At the r2SCAN meta-GGA level, AsPO5 (#19) shows a heat capacity per unit mass at 300 K of 0.585 J g⁻¹ K⁻¹.

At the r2SCAN+rVV10 level, SiO2(001) [I-42d]/cubic BAs(110) shows a shortest distance across the interface of 1.43 Å and an interface dipole potential step ΔV of -0.143 eV.

At the r2SCAN meta-GGA level, the (021) facet of lanthanum silicide (LaSi) (#63) (La termination above Si) shows a surface energy of 0.79 J/m2.

According to r2SCAN meta-GGA, the (001) facet of rubidium gadolinium copper sulfide (RbGd2CuS4) (#63) (a half layer of RbCuS termination above S) has a theoretical E_gap at the surface of 0.77 eV.

According to r2SCAN meta-GGA, Ca12ZrTi11(BO3)24 (#2) has an atomic volume of 10.5 Å³/atom.

According to r2SCAN + SOC, ordered Na0.25Li0.75PaO3 (#204) has an E_g (r2SCAN+SOC) of 2.97 eV.

At the HSE06 hybrid DFT level, barium copper fluoride (Ba2Cu3F12) (#2) shows a high-frequency dielectric constant of 15.1, a refractive index (RI) of 3.89, a birefringence δ of 4.609, a reflectivity below the band gap of 0.349 and an electronic polarizability α_e of 43.9 Å³ per formula unit.

According to r2SCAN+rVV10, C2/m NbAs2(20-1) on I-42d CdSiAs2(110) (remark: this method failed a lab check: work of separation) has an ideal work of separation (W_sep) of 1.18 J/m2.